Simulation summary

Within r2SCAN, In2Au4Ba (No. 140) is found to have a unit cell volume of 657.4 Å³ and a number of formula units Z of 4.
IrRu2O7 (No. 18) was studied in r2SCAN+rVV10, where its unit cell volume equals 417.6 Å³ and its number of atoms in the cell equals 40.
Within AM05+SOC, MgTi2Ir (Fm-3m) is found to have a unit cell volume of 249.8 Å³ and a number of formula units Z of 4.
Within PET-OMat-S (machine-learned potential), VTaNbC3 (Imm2) is found to have a unit cell volume (Z = 2) of 127.9 Å³ and a volume per atom of 10.66 Å³.
Within r2SCAN, MoNa8K7C16 (No. 6) is found to have a unit cell volume of 615.4 Å³ and a number of atoms in the cell of 32.
ZrV2 (P63/mmc) was studied in r2SCAN, where its unit cell volume (12 atoms) equals 204.2 Å³.
thortveitite (Sc2Si2O7) (C2/m) was studied in SevenNet-0 (machine-learned potential), where its unit cell volume (22 atoms) equals 260.3 Å³.
Within PBEsol, TaHf (No. 166) is found to have a unit cell volume (hexagonal axes, Z = 3) of 117.7 Å³.